formula  space group  functional  result
HfPSe  P4/nmm  r2SCAN+rVV10  cell volume V (6 atoms) 115.8 Å³; volume per atom 19.30 Å³
Ag2Zn2AlGaTe6  P1  LDA  unit cell volume (12 atoms) 344.9 Å³
Zr3Pt2NiAl3  P-62m, no. 189  r²SCAN  volume of the unit cell 154.0 Å³; number of atoms in the cell 9
ScNbMoO7  R3, no. 146  r²SCAN  unit cell volume (hexagonal axes, 30 atoms) 621.0 Å³
Al3B2As5  R3m, no. 160  r2SCANh  cell volume V (hexagonal axes) 571.8 Å³; number of formula units Z 3
monoclinic WO3  P21/c, no. 14  PET-OMAD-S (machine-learned potential)  unit-cell volume (32 atoms) 440.2 Å³; volume per atom 13.76 Å³
ZrTiB  Cm, no. 8  r²SCAN  unit cell volume 180.9 Å³; number of formula units Z 4
Li2SiS3  Cmc21  LDA  cell volume V (24 atoms) 446.8 Å³
Ag3Al5  P-6m2, no. 187  EAM (force field)  volume of the conventional unit cell (8 atoms) 135.1 Å³
K2NiF6  Fm-3m, no. 225  PBE+U  volume of the conventional unit cell (Z = 4) 562.2 Å³
Ti4IrGa  C2/m  r²SCAN  conventional cell volume (12 atoms) 189.0 Å³; volume per atom 15.75 Å³
Al2TeSe  R3m, no. 160  revPBE+D3(BJ)  volume of the unit cell (hexagonal axes) 320.1 Å³; number of formula units Z 3
IrRh2CoAl4  R-3m, no. 166  MACE-MPA-0 (machine-learned potential)  volume of the unit cell (hexagonal axes) 316.5 Å³; number of atoms in the cell 24
AgIn5  P4/mmm  PBEsol  conventional cell volume (Z = 1) 142.0 Å³
AgIn24As7Se48  P1, no. 1  r2SCAN+rVV10  cell volume V 2180 Å³; number of formula units Z 1
PtIn4Ga  P4/mmm, no. 123  r2SCAN-L  unit cell volume (6 atoms) 141.4 Å³
Sc4Se3S  Pm-3m, no. 221  r2SCAN+rVV10  cell volume 156.3 Å³; number of atoms in the cell 8; volume per atom 19.54 Å³
Cs3NaMo2O8  P-3m1, no. 164  r²SCAN  cell volume V 286.5 Å³; number of formula units Z 1
AlSbSiO6  P212121, no. 19  r2SCAN+rVV10  unit cell volume 364.0 Å³; number of formula units Z 4
GeSb2Se4  I-4m2, no. 119  r²SCAN  unit cell volume 364.9 Å³; number of atoms in the cell 14; volume per atom 26.07 Å³
PbSn2ZnTe4  Pmm2, no. 25  PBEsol  unit cell volume (8 atoms) 239.4 Å³; volume per atom 29.93 Å³
InZr2NS2  R-3m, no. 166  r2SCAN+rVV10  unit cell volume (hexagonal axes, 18 atoms) 342.9 Å³; volume per atom 19.05 Å³
BaPbZr2O6  I4mm, no. 107  revTPSS  unit cell volume 296.2 Å³; number of formula units Z 2
Rb2Cd3ScF12  R-3m, no. 166  r²SCAN  cell volume (hexagonal axes, Z = 3) 1012 Å³
NbW5  Cmmm  PET-MAD-S 1.6 (machine-learned potential)  unit cell volume (Z = 2) 195.3 Å³; volume per atom 16.27 Å³
SnPo  R3m, no. 160  r2SCAN+rVV10  conventional cell volume (hexagonal axes) 205.8 Å³; number of formula units Z 3
PbCe2Cl2  P-3m1  r2SCAN+rVV10  volume of the conventional unit cell (Z = 1) 149.9 Å³; volume per atom 29.98 Å³
MgCd2S3  Immm  MACE-MPA-0 (machine-learned potential)  volume of the unit cell (12 atoms) 239.0 Å³
MnFeAs  P-62m  r²SCAN  cell volume 127.4 Å³; number of formula units Z 3; volume per atom 14.15 Å³
Al4Se3S  P3m1, no. 156  PET-OMat-S+D3(BJ) (machine-learned potential)  unit cell volume 379.5 Å³; number of formula units Z 2
Hf4GaC2Te  P-6m2  rMS-RPBEl  unit cell volume (8 atoms) 133.9 Å³
PbHgTe2  P4/mmm, no. 123  BEEF-vdW  unit cell volume (Z = 2) 266.6 Å³; volume per atom 33.32 Å³